[r2SCAN+SOC] BiScO3 in C2/c, electrons: thermopower S with 1e+18 carriers/cm³ at 300 K = -438 μV K⁻¹, thermopower S with 1e+19 carriers/cm³ at 300 K = -245 μV K⁻¹, thermopower S with 1e+20 carriers/cm³ at 300 K = -88 μV K⁻¹, thermopower S with 1e+21 carriers/cm³ at 300 K = -34 μV K⁻¹
[r2SCAN+SOC] gamma-Zr(H2PO4)(PO4)·2H2O, holes in the valence band (remark: The holes are so heavy that they may hop rather than move in bands, which the calculation assumes): thermopower S with 1e+18 carriers/cm³ at 300 K = 726 μV K⁻¹, thermopower S with 1e+19 carriers/cm³ at 300 K = 528 μV K⁻¹, thermopower S with 1e+20 carriers/cm³ at 300 K = 331 μV K⁻¹, thermopower S with 1e+21 carriers/cm³ at 300 K = 146 μV K⁻¹
[r2SCAN+SOC] beta-silver tetraiodocadmate in I-42m, conduction electrons: thermopower S with 1e+18 carriers/cm³ at 300 K = -324 μV K⁻¹, thermopower S with 1e+19 carriers/cm³ at 300 K = -145 μV K⁻¹, thermopower S with 1e+20 carriers/cm³ at 300 K = -41 μV K⁻¹
[HSE06+SOC] Ba3ThSe7 in Imm2, holes: thermopower S with 1e+18 carriers/cm³ at 300 K = 556 μV K⁻¹, thermopower S with 1e+19 carriers/cm³ at 300 K = 361 μV K⁻¹, thermopower S with 1e+20 carriers/cm³ at 300 K = 191 μV K⁻¹, thermopower S with 1e+21 carriers/cm³ at 300 K = 67 μV K⁻¹
[HSE06+SOC] Zn2TiO4 (dizinc titanate) in Imma, holes in the valence band: thermopower S with 1e+18 carriers/cm³ at 300 K = 558 μV K⁻¹, thermopower S with 1e+19 carriers/cm³ at 300 K = 361 μV K⁻¹, thermopower S with 1e+20 carriers/cm³ at 300 K = 175 μV K⁻¹, thermopower S with 1e+21 carriers/cm³ at 300 K = 57 μV K⁻¹
[HSE06+SOC] anti-Ruddlesden-Popper Ba4Bi2O, conduction electrons: thermopower S with 1e+18 carriers/cm³ at 300 K = -302 μV K⁻¹, thermopower S with 1e+19 carriers/cm³ at 300 K = -131 μV K⁻¹, thermopower S with 1e+20 carriers/cm³ at 300 K = -43 μV K⁻¹
[r2SCAN+SOC] ordered Hg0.5Cd0.5Se0.5S0.5 in R3m, conduction electrons (remark: The undoped crystal's own electrons and holes change the coefficient by 10 μV/K or more up to 10¹⁸ per cm³ at 600 K and up to 10¹⁹ at 900 K, and the second set's often at heavier doping and lower temperature too. Those values hang on the gap, and on giving electrons and holes the same relaxation time. r2SCAN usually makes a gap too narrow. HSE06 gives these bands a gap of 0.58 eV): thermopower S with 1e+18 carriers/cm³ at 300 K = -117 μV K⁻¹, thermopower S with 1e+19 carriers/cm³ at 300 K = -44 μV K⁻¹
[HSE06+SOC] perovskite sodium magnesium hydride, holes in the valence band: thermopower S with 1e+18 carriers/cm³ at 300 K = 523 μV K⁻¹, thermopower S with 1e+19 carriers/cm³ at 300 K = 327 μV K⁻¹, thermopower S with 1e+20 carriers/cm³ at 300 K = 147 μV K⁻¹, thermopower S with 1e+21 carriers/cm³ at 300 K = 80 μV K⁻¹